Calculated properties

Crystal; Symmetry; Method; Result
Hf3ZrCo2; #42; DFT (r2SCAN); "N(EF) including spin-orbit coupling 0.71 per eV per atom; cohesive energy Ec including the spin-orbit interaction 5.69 eV per atom"
MgHfCu2; #123; DFT (r2SCAN); "N(EF) including spin-orbit coupling 0.46 per eV per atom; cohesive energy Ec including the spin-orbit interaction 3.97 eV per atom"
Y3SnSe6; #36; r²SCAN+rVV10; N(EF) including spin-orbit coupling 0.15 per eV per atom
LaRh6Sn3Si; #187; DFT (r2SCAN); N(EF) including spin-orbit coupling 0.47 per eV per atom
AuGe13Si17P; #6; DFT (r2SCAN); N(EF) including spin-orbit coupling 0.08 per eV per atom
SrAu3Sb; Cmcm; r²SCAN+rVV10; N(EF) including spin-orbit coupling 0.35 per eV per atom
YbRuB4; #55; DFT (r2SCAN); N(EF) including spin-orbit coupling 0.66 per eV per atom
MgTiAgAu; #216; DFT (r2SCAN); N(EF) including spin-orbit coupling 0.58 per eV per atom
Ti6BSb2; P-62m; DFT (r2SCAN); N(EF) including spin-orbit coupling 0.38 per eV per atom
Au3Ga2Bi2; C2/m; DFT (r2SCAN); N(EF) including spin-orbit coupling 0.26 per eV per atom
YPt2ZnGa; #119; DFT (r2SCAN); N(EF) including spin-orbit coupling 0.44 per eV per atom
LaPd4Au; #216; DFT (r2SCAN); N(EF) including spin-orbit coupling 0.55 per eV per atom
Co2PtNb4Se12; C2/m; r²SCAN+rVV10; N(EF) including spin-orbit coupling 0.15 per eV per atom
Pd3PtB2; #6; DFT (r2SCAN); N(EF) including spin-orbit coupling 0.27 per eV per atom
Pt4InB; C2/c; DFT (r2SCAN); N(EF) including spin-orbit coupling 0.37 per eV per atom
NdNi2Bi2; P4/nmm; DFT (r2SCAN); N(EF) including spin-orbit coupling 0.43 per eV per atom
SrPt2CuGa; #119; DFT (r2SCAN); N(EF) including spin-orbit coupling 0.39 per eV per atom
La8RuIr2Pd; #10; DFT (r2SCAN); N(EF) including spin-orbit coupling 0.87 per eV per atom
Sc5HfZn6; #65; DFT (r2SCAN); "N(EF) including spin-orbit coupling 0.71 per eV per atom; cohesive energy Ec including the spin-orbit interaction 3.28 eV per atom"
Cu2MnAlTe4; #121; r²SCAN+rVV10; N(EF) including spin-orbit coupling 0.37 per eV per atom
TiVWAl; F-43m; DFT (r2SCAN); "N(EF) including spin-orbit coupling 0.29 per eV per atom; cohesive energy Ec including the spin-orbit interaction 5.34 eV per atom"
Sc10In3Bi3; P-62m; DFT (r2SCAN); N(EF) including spin-orbit coupling 0.47 per eV per atom
PrGdOs2P2O2; P4mm; DFT (r2SCAN); N(EF) including spin-orbit coupling 0.21 per eV per atom
Nb2VW; P4/mmm; DFT (r2SCAN); "N(EF) including spin-orbit coupling 0.83 per eV per atom; cohesive energy Ec including the spin-orbit interaction 6.23 eV per atom"
W6Ni6C; Fd-3m; DFT (r2SCAN); "N(EF) including spin-orbit coupling 0.84 per eV per atom; cohesive energy Ec including the spin-orbit interaction 6.26 eV per atom"
body-centered cubic Sn; -; DFT (r2SCAN); N(EF) including spin-orbit coupling 0.56 per eV per atom
BaCaPdAu; #160; DFT (r2SCAN); N(EF) including spin-orbit coupling 0.47 per eV per atom
Sc2Zr3Sb3; P63/mcm; DFT (r2SCAN); N(EF) including spin-orbit coupling 0.81 per eV per atom
PdAu2Bi2; #12; DFT (r2SCAN); N(EF) including spin-orbit coupling 0.42 per eV per atom
Hf8Rh2O; #12; DFT (r2SCAN); "N(EF) including spin-orbit coupling 0.82 per eV per atom; cohesive energy Ec including the spin-orbit interaction 6.44 eV per atom"
HfTiMn2; #225; DFT (r2SCAN); "N(EF) including spin-orbit coupling 1.32 per eV per atom; cohesive energy Ec including the spin-orbit interaction 4.33 eV per atom"
Sc2Co3Pt; #166; DFT (r2SCAN); "N(EF) including spin-orbit coupling 0.46 per eV per atom; cohesive energy Ec including the spin-orbit interaction 5.08 eV per atom"